First-principles data

Y2Ir2Ga (Immm)
functional: DFT (r2SCAN)
bulk modulus: 133 GPa

monoclinic Mg₃Hg₃Se₅Te (C2/m, No. 12)
functional: MACE-MPA-0 (machine-learned potential)
bulk modulus: 51 GPa

tetragonal Ta₄N₅ (I4/m, No. 87)
functional: DFT (r2SCAN)
bulk modulus: 313 GPa

sursassite Mn₂Al₃Si₃O₁₁(OH)₃
functional: r2SCANh
bulk modulus: 147 GPa

SrCa2Zn2 (Cmmm)
functional: DFT (r2SCAN)
bulk modulus: 25 GPa

rhombohedral As₂S₃ (R3̄m, No. 166)
functional: r2SCAN+rVV10
bulk modulus: 42 GPa
expt.: As2S3 (amorphous): bulk modulus 13 GPa (adiabatic)

tetragonal Ba₂SrSbN (P4/mmm, No. 123)
functional: r2SCAN+rVV10
bulk modulus: 45 GPa

monoclinic Cu₂Au₂Ga (C2/c, No. 15)
functional: DFT (r2SCAN)
bulk modulus: 142 GPa